crystal & symmetry & theory & remark & result \\
\hline
Nb$_{3}$MoAs$_{6}$ & Cm, monoclinic & DFT (PBEsol) & - & cell volume V 360.7 Å³; number of atoms in the cell 20 \\
Al8Si15As9 & P-4m2 & DFT (r2SCAN) & - & cell volume V 1377 Å³; number of atoms in the cell 64 \\
CaMn$_{2}$Bi$_{2}$ & P$\bar{3}$m1, trigonal & hybrid DFT (HSE06) & not the ground state & cell volume V (Z = 1) 147.7 Å³ \\
NbHfSr₂O₆ & P4/mmm & DFT (PBE) & - & cell volume V (10 atoms) 137.9 Å³ \\
Fr$_{2}$KInAs$_{2}$ & Ibam, orthorhombic & r²SCAN+rVV10 & - & cell volume V 883.0 Å³; number of atoms in the cell 24 \\
BaRuIrGe$_{2}$ & F222, orthorhombic & DFT (PBEsol) & - & cell volume V 402.9 Å³; number of formula units Z 4 \\
BaZnAl & P$\bar{6}$m2, hexagonal & DFT-LDA & - & cell volume V (Z = 1) 82.59 Å³ \\
Hf$_{2}$Nb$_{3}$Si$_{4}$ & P2$_{1}$/c, monoclinic & DFT (r2SCAN) & - & cell volume V (Z = 2) 295.4 Å³; volume per atom 16.41 Å³ \\